La₅AuTe₄ in C2/m, #12 by r²SCAN+rVV10 → conventional cell volume (Z = 4) 1325 Å³